CoNi in P-6m2 by r²SCAN -> average imaginary part of the interband relative permittivity (800–2500 nm) 32
α-MnMoO4, (001)-oriented surface, O-terminated, with Mo beneath, from the bulk band edges by HSE06 -> surface IP 7.60 eV
Ge2O5Sr in P-1 by GW (G₀W₀@r²SCAN) -> calculated Eg 5.15 eV
Hf3SSe9Zr2 in P3m1 by PET-OMat-S+D3(BJ) (machine-learned potential) -> B0 40 GPa
Ag5Ga2In in Immm by r²SCAN -> Ag 4d orbital occupancy per atom 9.8, DOS-weighted average of E − EF over occupied Ag 4d states -5.24 eV, In 5s orbital occupancy per atom 1.2, DOS-weighted average of E − EF over occupied In 5s states -5.53 eV, In 5p orbital occupancy per atom 2.2, DOS-weighted average of E − EF over occupied In 5p states -3.94 eV
LiNpRbSe3 in Cmcm by r²SCAN+rVV10 -> maximum spin moment within an atomic sphere 3.05 Bohr magnetons
Mg3YZn8 in P3m1 by r²SCAN -> reflectance (λ = 450 nm) 69 %, reflectance (λ = 550 nm) 69 %, reflectance (λ = 633 nm) 70 %, reflectance (λ = 650 nm) 70 %
Ta5Mn4Ni in P4/mmm, at 16 GPa by r²SCAN -> lattice constant a 2.996 angstrom, lattice parameter c 14.92 angstrom, crystal density 14.67 g cm⁻³, mean distance to the closest neighbouring atom 2.586 angstrom, min. Ta–1NN distance 2.575 angstrom, d_max from Ta to its first coordination shell 2.600 angstrom
GaMn4Mo in F-43m by r²SCAN -> interband ε2 at 0.5 eV 94, interband ε2 at 0.75 eV 57, interband ε2 at 1 eV 46, interband ε2 at 1.25 eV 51, interband ε2 at 1.5 eV 43, interband ε2 at 2 eV 36
NH4Sc(NH3)F4 in C2 by r²SCAN+rVV10 -> energy above the ground-state hull 0.0 meV atom⁻¹, cohesive energy of the solid 4.17 eV atom⁻¹, crystal density 2.18 g cm⁻³
AgBa3S6U in R-3c by r²SCAN+rVV10 -> principal EFG component Vzz at the S site 2.25 ×10²¹ V/m², quadrupole asymmetry parameter for sulfur 0.77, magnitude of CQ(S) 3.78 MHz, highest zero-field quadrupole resonance frequency of the S nuclei 2.07 MHz
CN2OSr2 in R-3m, vacancy on the Sr sublattice by HSE06 -> transition level ε(2−/−) measured from the VBM 0.96 eV, transition level ε(2−/−) measured down from the CBM 3.96 eV
Pu3Rb2S6 in C2/m by r²SCAN+rVV10 -> magnetization 0.49 T
Amm2 BaTiO3(100) on F-43m HoNiSb(100) by r²SCAN+rVV10 -> separation work 1.69 J m⁻², minimum distance across the interface d_min 1.80 angstrom, dipole potential step across the interface 0.26 eV
Ti2V2Mo3 in R-3m by r²SCAN -> magnitude of CQ(V) 0.110 MHz, highest zero-field quadrupole resonance frequency of the V nuclei 0.024 MHz
AuCa8In2 in C2/m by r²SCAN -> elastic modulus c44 23.7 GPa, elastic modulus c55 12.1 GPa, elastic modulus c66 21.7 GPa, elastic modulus c15 -5.2 GPa, elastic modulus c25 1.3 GPa, elastic modulus c35 -1.1 GPa
La3Si2Zn3 in Cmcm by r²SCAN -> real permittivity ε′ at 633 nm 2.8, ε″(633 nm) 18
FLuS in R-3m, holes in the valence band by r²SCAN with spin–orbit coupling -> highest power factor normalised by the relaxation time at 300 K 7.6 ×10¹⁰ W/(m K² s), highest power factor normalised by the relaxation time at 600 K 21 ×10¹⁰ W/(m K² s), highest power factor normalised by the relaxation time at 900 K 35 ×10¹⁰ W/(m K² s)
Ag5PSe4Cl2 in Amm2 by HSE06 -> calculated Eg 1.83 eV
B3Cr5 in I4/mcm by MS2 -> net magnetic moment μ 0.00 μB/atom
Al4InSb5 in Imm2, T = 300 K by r²SCAN+rVV10 -> cubic anharmonic force as a percentage of the harmonic force at classical thermal displacements 17, four-phonon scattering as a percentage of all scattering of heat-carrying phonons 14, percentage contribution of tunneling to thermal conductivity 1
Mn3Zn11 in Cmmm by r²SCAN -> V/N 13.9 Å³/atom
Pb2SrTe3 in P-3m1 by PBEsol -> elastic stiffness coefficient c13 33.12 GPa, elastic stiffness coefficient c33 61.11 GPa, elastic stiffness coefficient c44 38.57 GPa, ν (Hill average) 0.262, aggregate compressional wave velocity VP 3.205 km s⁻¹, shear sound speed (polycrystalline) 1.820 km s⁻¹
Al2Ga3P3S3 in Pmm2 by r²SCAN (remark: signs depend on the cell's orientation) -> d15 coefficient 3.2 pC/N, d24 coefficient 6.3 pC/N, d31 coefficient 0.3 pC/N, d32 coefficient 0.1 pC/N, d33 coefficient -0.4 pC/N
CrMg3N3 in Cmcm by r²SCAN and PBEsol+U (remark: has imaginary modes) -> high-frequency dielectric constant ε∞ 8.97, refractive index (RI) 3.00, birefringence magnitude 0.872, sub-gap reflectivity R 0.249, electronic polarizability αe 14.1 Å³ per formula unit, highest polar LO phonon frequency 905 cm-1
AlAsB3N3 in R3m by AM05 -> heat of formation -0.47 eV atom⁻¹
CoRh5 in P4/mmm by r²SCAN -> heat of formation 0.02 eV atom⁻¹
Co2MgZr in P4/mmm by r²SCAN -> interband ε2 at 3 eV 15, interband ε2 at 5 eV 10
In2NOSc6 in Fm-3m by r²SCAN -> ħω_p 2.92 eV, root-mean-square Fermi velocity 3.06 ×10⁵ m/s, bulk resistivity × electron mean free path 18.6 ×10⁻¹⁶ Ω m²
Au4Ba5 in P21/c by r²SCAN -> ⟨q_Bader⟩(Ba) 1.14 e, ⟨q_Bader⟩(Au) -1.43 e
MgO3Zn2 in Amm2, substitutional Mn impurity at the Zn site (site 3 of 4), 1 of 8 replaced by rVV10 -> total magnetization of the cell 4.938 Bohr magnetons, maximum local spin moment 4.069 Bohr magnetons
Mg2Pd9Ta in P4/mmm by r²SCAN -> colour parameter L* 85, color coordinate a* -4, CIE b* 6, chroma (C*ab) 7